Calculated properties

Task: estimate the DFT-r2SCAN result for NiPdSb₂Sr (space group P4/nmm).
Answer: mean Bader charge on strontium atoms 1.42 e, mean Bader charge on nickel atoms -0.27 e, mean Bader charge on palladium atoms -0.75 e and mean Bader charge on antimony atoms -0.20 e

Task: estimate the DFT-r2SCAN result for the neutral N vacancy in Li₂Mn₄N₃ (space group P2₁/c) (μ_N at the N-rich limit).
Answer: formation enthalpy 1.6 eV